Calculated properties

RbCl(110) on top of CdTe(110), lattice match 2 by r²SCAN+rVV10 → work of interfacial separation 0.462 J/m^2, closest atomic contact across the interface 2.69 Å, interface dipole potential -1.58 eV